Compound & Symmetry & Case & Functional & Remark & Result & observed \\
\hline
Cu(111) on C(110) (diamond structure) & - & - & r²SCAN+rVV10 & - & spacing 1.86 Å & - \\
YSb$_2$ & Cmce, orthorhombic & - & r²SCAN+rVV10 & - & plasma frequency 3.81 eV; rms Fermi velocity 7.89 ×10⁵ m/s; resistivity times mean free path 31.3 ×10⁻¹⁶ Ω m²; lowest plasma frequency 1.36 eV; highest plasma frequency 5.46 eV; resistivity times mean free path along best axis 17.8 ×10⁻¹⁶ Ω m² & - \\
BaCa$_2$Ag$_2$ & P2$_1$/m, monoclinic & - & r2SCAN meta-GGA & - & states at the Fermi level 0.70 per eV per atom & - \\
VNbCSn & P$\bar{6}$m2, hexagonal & - & GGA-PBEsol & - & elastic constant C33 277.9 GPa; elastic constant C44 104.1 GPa; Poisson's ratio (Hill average) 0.277; longitudinal speed of sound in a polycrystal 6.077 km/s; transverse speed of sound in a polycrystal 3.374 km/s; elastic Debye temperature 460.7 K & - \\
K2CdGe & Cmcm & on the lattice of K2CdSn & GGA-PBEsol & - & bulk modulus 9 GPa & - \\
Ba$_4$Pd & I4/mmm, tetragonal & - & r²SCAN+rVV10 & - & bulk modulus 12 GPa & - \\
AgBiMo$_4$O$_{14}$ & I4, tetragonal & - & r2SCAN meta-GGA & - & energy above hull 45 meV/atom; cohesive energy 5.21 eV/atom; density 4.65 g/cm³; formation energy with spin-orbit coupling -1.810 eV/atom & - \\
hexagonal CaIn$_2$P$_2$ (10$\bar{1}$0) on cubic NaBr (100) & - & - & r²SCAN+rVV10 & - & work of separation 0.29 J/m²; shortest distance across 2.89 Å; interface dipole 1.08 eV & - \\
VCo$_3$Pd$_2$ & C2/m, monoclinic & double counting: fixed, bands: pbesol, kelvin: 600 & PBEsol+DMFT at 600 K with a fixed double counting, paramagnetic & - & mass enhancement by DMFT 2.15; electronic heat capacity coefficient γ by DMFT, per formula unit 61.5 mJ/(mol K²); paramagnet's largest lasting local moment along one axis by DMFT 0.93 μB; largest instantaneous local moment along one axis by DMFT 2.03 μB & - \\
AgBiTe$_2$ (silver bismuth telluride) & R$\bar{3}$m, rhombohedral & - & HSE06 with spin–orbit coupling & - & undoped Seebeck coefficient (300 K) 15 μV/K; undoped Seebeck coefficient (600 K) 24 μV/K; undoped Seebeck coefficient (900 K) 23 μV/K & - \\
RaSrBiAt & R3m, rhombohedral & - & r²SCAN shifted to the HSE06 gap with spin–orbit coupling & - & refractive index at long wavelengths 2.77; electronic permittivity 7.68; refractive index at 589 nm 2.92; birefringence at long wavelengths 0.048; birefringence at 589 nm 0.416; onset of direct absorption at 1 per μm 0.92 eV & - \\
Ca$_5$Ge$_3$O$_{11}$ & P$\bar{1}$, triclinic & - & Boltzmann equation in r²SCAN & - & share of the lattice thermal conductivity that is tunnelling between modes at 300 K by the Boltzmann equation in r2SCAN 33.27 %; ratio of the best direction's lattice thermal conductivity to the worst's at 300 K by the Boltzmann equation in r2SCAN 1.51; lattice thermal conductivity in its worst direction at 300 K by the Boltzmann equation in r2SCAN 1.55 W/(m K); mean width of the phonons, as a share of their frequency, at 300 K by the Boltzmann equation in r2SCAN 3.14 %; mean lattice thermal conductivity in r2SCAN at 300 K 2.03 W/(m K) & - \\
I-42m Cu2CdSiTe4(001) on F-43m InP(110) & - & - & r²SCAN+rVV10 & - & work of separation 0.560 J/m²; shortest distance across 2.20 Å; interface dipole -0.0508 eV & - \\
diamond-cubic germanium & - & Cu$_\text{Ge}$ & r²SCAN with HSE06 band edges & further charges may be stable & transition level above valence band (0/-1) 0.01 eV; transition level below conduction band (0/-1) 0.75 eV; transition level above valence band (-1/-2) 0.29 eV; transition level below conduction band (-1/-2) 0.47 eV & Ge (Fd-3m): defect level above the valence band = 0.04 eV (for Cu, acceptor), defect level below the conduction band = 0.26 eV (for Cu, acceptor), defect level above the valence band = 0.33 eV (single crystal, for Cu, acceptor, -/-- transition), defect level below the conduction band = 0.26 eV (for Cu, substitutional acceptor, 2-/3-, Hall vs temperature) \\
SrCu2GeS4 & I-42m & - & r2SCAN meta-GGA & - & mean Bader basin volume (Sr) 18.7 Å³; mean Bader basin volume (Cu) 15.2 Å³; mean Bader basin volume (Ge) 12.3 Å³; mean Bader basin volume (S) 25.4 Å³ & - \\
CsTe3Se & P-1 & - & r²SCAN+rVV10 & - & mean Bader charge (Cs) 0.79 e; mean Bader charge (Te) -0.09 e; mean Bader charge (Se) -0.52 e & - \\
CsNaLiTaS$_4$ & I$\bar{4}$, tetragonal & - & PET-MAD-S 1.6 (machine-learned potential) & - & transverse speed of sound in a polycrystal 1.709 km/s; elastic Debye temperature 188.1 K & - \\
Cu$_3$PSe$_2$S$_2$ & Pmn2$_1$, orthorhombic & Cu$_\text{i}$ & r²SCAN with HSE06 band edges & - & unpaired electrons (charge +1) 0.00; unpaired electrons (charge 0) 1; unpaired electrons (charge -1) 0.00 & - \\
TlMgBr$_2$Cl & P4/mmm, tetragonal & - & r²SCAN+rVV10 & - & distance to the next valence band 0.10 eV & - \\
monoclinic zirconia & P2$_1$/c, monoclinic & H$_\text{i}$–La$_\text{Zr}$ complex & HSE06 hybrid DFT & - & transition level above valence band (+1/0) 0.50 eV; transition level below conduction band (+1/0) 4.70 eV; transition level above valence band (0/-2) 4.14 eV; transition level below conduction band (0/-2) 1.07 eV & - \\
Ti$_4$ON & I4$_1$md, tetragonal & - & r2SCAN meta-GGA & - & magnetic moment 0.00 μB per atom & - \\
C$_6$H$_2$F$_4$O$_2$ & P2$_1$/c, monoclinic & - & HSE06+D3 & - & computed band gap 4.32 eV & - \\
Ba4HgSi & P21/m & - & GGA-PBEsol & - & magnetic moment 0.00 μB per atom & - \\
wurtzite GaN & P63mc & Ca on Ga's site next to Zn on Ga's site & HSE06 hybrid DFT & the host may rearrange around Ca_Ga–Zn_Ga(+1) & binding energy (positive if they attract) (Fermi level at the valence band's top) 0.93 eV & - \\